DFT results

## In₂Ir₂Mg (Immm)
DFT-r2SCAN results
formation energy per atom: -0.32 eV per atom

## VS2 (P63mc)
SevenNet-l3i5 (machine-learned potential) results
remark: doubtful: it includes the strain energy of another functional's geometry
formation energy per atom: -0.84 eV per atom

## CsCdAl2P3 (Ama2)
DFT-r2SCAN results
formation energy per atom: -0.61 eV per atom

## CrCl₃ (C2/m)
LAK results
formation energy per atom: -1.66 eV per atom
lab value: formation enthalpy -136.2 kcal/mol, or -1.477 eV/atom (violet form)

## SnHf₂Mg₂O₈ (C2/m)
DFT-HSE06 results
formation energy per atom: -2.88 eV per atom

## GaCa₂Sr (P4/mmm)
DFT-r2SCAN results
formation energy per atom: -0.23 eV per atom

## Ba3CaPa2N6 (C2/m)
DFT-r2SCAN results
formation energy per atom: -1.36 eV per atom

## AgAuMg₂ (P4/mmm)
OFR2 results
formation energy per atom: -0.40 eV per atom

## CaAgLiBr₄ (Imma)
r2SCAN+rVV10 results
formation energy per atom: -1.58 eV per atom

## C₁₄H₁₂InN₅O₈ (Aea2)
r2SCAN+rVV10 results
formation energy per atom: -0.42 eV per atom

## In₄Al₃N₄P₃ (Imm2)
OFR2 results
remark: doubtful: it includes the strain energy of another functional's geometry
formation energy per atom: -0.37 eV per atom

## MgCd2STe2 (Cm)
DFT (LDA) results
formation energy per atom: -0.64 eV per atom

## In₆Ni₅Y₇Ge₃ (P6̄)
DFT-r2SCAN results
formation energy per atom: -0.71 eV per atom

## BiAlZnTe (R3m)
DFT-r2SCAN results
formation energy per atom: -0.27 eV per atom

## Zn₃Cu₂NiSc₃ (P6̄2m)
DFT-r2SCAN results
formation energy per atom: -0.36 eV per atom

## Sc4In3S (Cmmm)
PET-OMAD-S (machine-learned potential) results
formation energy per atom: -0.67 eV per atom

## AuRb₃F₇ (P4/mbm)
DFT-r2SCAN results
formation energy per atom: -2.19 eV per atom

## chalcopyrite-type ZnSiP₂
r2SCAN+D4 results
formation energy per atom: -0.41 eV per atom
lab value: formation enthalpy -123.9 kJ/mol, or -0.321 eV/atom

## Ni₂CoLa₈ (C2/m)
DFT-r2SCAN results
formation energy per atom: -0.10 eV per atom

## Sn₃Co₂ (C2/c)
DFT-r2SCAN results
formation energy per atom: 0.14 eV per atom

## Sn₃Pd₁₂Mo (P4/mmm)
DFT-r2SCAN results
formation energy per atom: -0.37 eV per atom

## Hf4ZnC2 (Cmcm)
DFT-r2SCAN results
formation energy per atom: -0.72 eV per atom

## ZnAuPt₂Sr₄ (P6̄m2)
DFT-r2SCAN results
formation energy per atom: -0.65 eV per atom

## InScZnTe₃ (Pnma)
r2SCAN+rVV10 results
formation energy per atom: -0.81 eV per atom